Calculated properties

compound; symmetry; functional; result; experiment
gamma-Fe2SiO4; No. 227; r²SCAN+U; theoretical density 4.82 g/cm³; density 4.85 g/cm³ (spinel)
BaFe2O4; No. 97; GGA-PBE; "theoretical density 4.63 g/cm³; ΔE vs. competing phases 161 meV per atom; E_coh 5.16 eV per atom"; BaFe2O4 (hexagonal, P63/mmc): density 4.78 g/cm³ (298 K, X-ray)
Sr2Cu3O4Cl2; I4/mmm; r²SCAN; "theoretical density 4.39 g/cm³; ΔE vs. competing phases 20 meV per atom; E_coh 4.43 eV per atom"; -
ScAlB2; No. 160; r²SCAN; "theoretical density 3.27 g/cm³; E_coh 5.42 eV per atom; DOS at EF 0.314 per eV per atom"; -
Hf7Ti2Se; No. 187; r²SCAN; "theoretical density 11.30 g/cm³; ΔE vs. competing phases 64 meV per atom; E_coh 5.87 eV per atom; DOS at EF 0.59 per eV per atom"; -
Mg2CdBi2; R3m; r²SCAN; "theoretical density 5.98 g/cm³; E_coh 1.95 eV per atom; DOS at EF 0.096 per eV per atom"; -
RbCuSe; No. 63; r²SCAN+rVV10; "theoretical density 4.29 g/cm³; E_coh 3.30 eV per atom"; -
Li5Pd8Bi3; Pm-3m; r²SCAN+rVV10; "theoretical density 9.95 g/cm³; E_coh 3.61 eV per atom; DOS at EF 0.44 per eV per atom"; -
CaZr3Co2Si4; No. 8; r²SCAN; "theoretical density 5.42 g/cm³; ΔE vs. competing phases 93 meV per atom; E_coh 5.45 eV per atom; DOS at EF 0.47 per eV per atom"; -
Sr3Co2W2O12; P-4m2; r²SCAN; "theoretical density 7.02 g/cm³; E_coh 5.83 eV per atom"; -
YMnGa; No. 129; GGA-PBE; "theoretical density 5.83 g/cm³; ΔE vs. competing phases 117 meV per atom; E_coh 3.91 eV per atom; DOS at EF 1.05 per eV per atom"; -
almandine (Fe3Al2Si3O12); -; r²SCAN+U; "theoretical density 4.31 g/cm³; ΔE vs. competing phases -2 meV per atom"; density 4.313 g/cm³ (almandine, X-ray density)